DFT results

[r²SCAN] TiGa3Si2 [Cmc21, no. 36]: volume = 16 Å³ per atom
[r²SCAN] BaMo0.1W0.9O4 [I41/a, no. 88], configurationally random alloy: volume = 17 Å³ per atom